Task: estimate the SCAN result for hauerite (MnS2) [Pa-3].
Answer: volume of the conventional unit cell 220.2 Å³ and number of formula units Z 4

Q: What does DFT (LDA) give for Ca2BiBr [P-6m2]?
A: The volume of the conventional unit cell is 122.5 Å³, the number of atoms in the cell is 4 and the volume per atom is 30.63 Å³.

Q: What does r²SCAN+rVV10 give for Cs6AuH4 [Cmcm]?
A: The cell volume V is 1547 Å³ and the number of formula units Z is 4.

Q: What does DFT-r2SCAN give for KCaClBr2 [Cmcm]?
A: The unit cell volume (Z = 4) is 613.1 Å³.

Q: What does DFT-PBE give for BaNi3As3 [Pm-3n]?
A: The conventional cell volume is 282.0 Å³, the number of formula units Z is 2 and the volume per atom is 20.14 Å³.

Task: estimate the r²SCAN+rVV10 result for MgSiO2(TeO3) [R-3].
Answer: unit cell volume (hexagonal axes, 96 atoms) 1356 Å³

Q: What does DFT-r2SCAN give for NaFe3Ni4Sb4 [P-43m]?
A: The unit cell volume is 206.4 Å³ and the number of atoms in the cell is 12.

Q: What does DFT-PBEsol give for Cu3ZnO4 [Cmmm]?
A: The unit cell volume is 149.1 Å³, the number of formula units Z is 2 and the volume per atom is 9.316 Å³.